| Crystal | Symmetry | Method | Magnetic moment per atom [μB per atom] |
|---|---|---|---|
| indium selenochloride | R3m | r2SCAN+rVV10 | 0.00 |
| Cl6 Ga2 Zr1 | R$\bar{3}$ | rVV10 | 0.00 |
| Heusler Cu$_2$HfAl | - | r²SCAN | 0.00 |
| Ac1 As2 Mn1 | P4/nmm | r²SCAN | 0.00 |